Computed values

Formula; Space group; Functional; Result
RuGe2; I4/mcm; r²SCAN; conventional cell volume (12 atoms) 186.1 Å³
SrPt3Ga2; P6/mmm; AM05; "unit cell volume 108.1 Å³; number of formula units Z 1; volume per atom 18.01 Å³"